First-principles data

DFT (r2SCAN) gives BaGeN2 (Cmce) a Ba-projected mean phonon frequency of 96 cm^-1, a Ge-projected mean phonon frequency of 269 cm^-1 and a N-projected mean phonon frequency of 477 cm^-1. r2SCAN shifted to the HSE06 gap gives PtIn$_{6}$Si$_{2}$O$_{9}$ (Fm-3m, #225) an α$_{direct}$ at λ = 589 nm of 0.00 per μm and an ideal solar cell efficiency for a 0.5 μm thick absorber with direct absorption only of 7.5 %. DFT (r2SCAN) predicts that Ir$_{2}$FeAl (P4/mmm, #123) has a formation energy from the elements of -0.6 eV/atom. r2SCAN+rVV10 gives Hf2ZrMoN2 (Amm2) (on the lattice of Hf2TiMoN2) an average DOS within approximately ±0.2 eV of the Fermi level of 0.433 states/eV per atom.